Calculated properties

r2SCAN meta-GGA run on Ti₂MoFe₅B₂ in P4/mbm (remark: metallic, and in good metals electrons carry most of the heat) finished: B/G = 1.61, longitudinal sound velocity v_L = 8.08 km/s, shear-wave speed c_s = 4.70 km/s, average sound velocity = 5.22 km/s, Debye temperature (Θ_D) = 706 K, κ_ph,min = 2.0 W/m-K
evGW0@r2SCAN run on K4BeP2 in R-3m finished: calculated minimum direct band gap = 2.685 eV
rMGGAC run on Ga₂Al₅As₇ in R3m finished: calculated minimum direct band gap = 2.416 eV
r2SCAN+rVV10 with HSE06 band edges run on 2D heterostructure Mo₀.₇₅W₀.₂₅Se₂/PtTeS (remark: this method failed a lab check: barrier for holes) finished: valence band offset (bottom layer relative to the top layer) = -0.815 eV